Computed values

HSEsol run on AgInTe3Zn in C222_1 finished: unit cell volume (Z = 4) = 746.4 Å³
r2SCAN run on Au2H4LiV3 in P4/mmm finished: unit cell volume (10 atoms) = 101.2 Å³